Simulation summary

| Formula | Space group | Method | Remark | Mixing enthalpy with respect to I4/mmm Cs2In3 and I4/mmm K2In3 [meV atom⁻¹] |
|---|---|---|---|---|
| Cs3KIn6 | I-4m2 | r2SCANh+SOC | doubtful: it includes the strain energy of another functional's geometry | -3.299 |